ScAgSe₂ in R3m by r2SCAN -> K/G 3.42, longitudinal sound velocity 4.01 km s⁻¹, S-wave velocity VS 1.84 km s⁻¹, mean sound speed 2.07 km s⁻¹, Debye characteristic temperature 215 K, κph,min 0.52 W/m·K
ZnIrNiSc in Pmmm by r2SCAN (remark: metallic, and in good metals electrons carry most of the heat) -> K/G 2.40, longitudinal sound velocity 4.96 km s⁻¹, S-wave velocity VS 2.57 km s⁻¹, mean sound speed 2.88 km s⁻¹, Debye characteristic temperature 354 K, κph,min 0.96 W/m·K
Ga₃In₈Sr₃ in Immm by r2SCAN (remark: metallic, and in good metals electrons carry most of the heat) -> K/G 2.37, longitudinal sound velocity 3.26 km s⁻¹, S-wave velocity VS 1.69 km s⁻¹, mean sound speed 1.89 km s⁻¹, Debye characteristic temperature 189 K, κph,min 0.41 W/m·K
ZnAuPtY in R3m by r2SCAN (remark: metallic, and in good metals electrons carry most of the heat) -> K/G 3.07, longitudinal sound velocity 3.61 km s⁻¹, S-wave velocity VS 1.72 km s⁻¹, mean sound speed 1.93 km s⁻¹, Debye characteristic temperature 214 K, κph,min 0.54 W/m·K
ZnY₂ in Pnma by r2SCAN (remark: metallic, and in good metals electrons carry most of the heat) -> K/G 1.73, longitudinal sound velocity 4.30 km s⁻¹, S-wave velocity VS 2.46 km s⁻¹, mean sound speed 2.73 km s⁻¹, Debye characteristic temperature 275 K, κph,min 0.59 W/m·K
Fe₂(C₂O₄)(HPO₄)₂·2H₂O in P1̄ by r²SCAN+U+rVV10 -> K/G 1.85, longitudinal sound velocity 5.26 km s⁻¹, S-wave velocity VS 2.95 km s⁻¹, mean sound speed 3.28 km s⁻¹, Debye characteristic temperature 451 K, κph,min 1.3 W/m·K
BaCa6Mg6 in Immm by r2SCAN (remark: metallic, and in good metals electrons carry most of the heat) -> K/G 1.94, longitudinal sound velocity 4.53 km s⁻¹, S-wave velocity VS 2.50 km s⁻¹, mean sound speed 2.79 km s⁻¹, Debye characteristic temperature 255 K, κph,min 0.50 W/m·K
GaPd₃Sc₄ in R3̄m by r2SCAN (remark: metallic, and in good metals electrons carry most of the heat) -> K/G 2.59, longitudinal sound velocity 5.10 km s⁻¹, S-wave velocity VS 2.58 km s⁻¹, mean sound speed 2.89 km s⁻¹, Debye characteristic temperature 327 K, κph,min 0.83 W/m·K
YGe in Cmcm by r2SCAN (remark: metallic, and in good metals electrons carry most of the heat) -> K/G 1.44, longitudinal sound velocity 5.20 km s⁻¹, S-wave velocity VS 3.12 km s⁻¹, mean sound speed 3.45 km s⁻¹, Debye characteristic temperature 362 K, κph,min 0.79 W/m·K
Rh₇Sr₃Si₂ in R3̄m by r2SCAN (remark: metallic, and in good metals electrons carry most of the heat) -> K/G 2.38, longitudinal sound velocity 4.78 km s⁻¹, S-wave velocity VS 2.48 km s⁻¹, mean sound speed 2.78 km s⁻¹, Debye characteristic temperature 315 K, κph,min 0.79 W/m·K
Ni₄Co₃Mo in I4/mmm by r2SCAN (remark: metallic, and in good metals electrons carry most of the heat) -> K/G 2.17, longitudinal sound velocity 6.17 km s⁻¹, S-wave velocity VS 3.30 km s⁻¹, mean sound speed 3.69 km s⁻¹, Debye characteristic temperature 491 K, κph,min 1.4 W/m·K
NiMnSc2O6 in P21/c by r²SCAN+U -> K/G 2.12, longitudinal sound velocity 8.06 km s⁻¹, S-wave velocity VS 4.34 km s⁻¹, mean sound speed 4.84 km s⁻¹, Debye characteristic temperature 672 K, κph,min 2.0 W/m·K